DFT results

Calculations on CHf₃N₃Zr (No. 221) (+1.6% biaxial strain in the (110) plane) with r2SCAN+SOC yield a density of states within about 0.2 eV of the Fermi level of 0.277 states/eV per atom.

Calculations on Y3CuO (P4/mbm) with v2-sregTM yield a density of states within about 0.2 eV of the Fermi level of 0.767 states/eV per atom.

Calculations on AlIrRhZn (No. 216) with PET-MAD-S 1.6 (machine-learned potential) yield an energy of formation of -0.8 eV/atom.

Calculations on V2W3Ru (I41/amd) with r²SCAN yield an elastic constant (C11) of 443 GPa, an elastic constant (C12) of 222 GPa, an elastic constant (C13) of 180 GPa, an elastic constant (C33) of 478 GPa, an elastic constant (C44) of 116 GPa and an elastic constant (C66) of 144 GPa.